First-principles data

According to MACE-MPA-0 (machine-learned potential), Ni8N (space group Fm-3m, cubic) has a lowest zone-center optical phonon frequency (negative if imaginary) of 111.0 cm-1.
At the HISS level, InAl3P3As (space group P3m1, trigonal) (lattice fixed to that of InGa3P3As) shows a lowest zone-center optical phonon frequency (negative if imaginary) of 61.65 cm-1.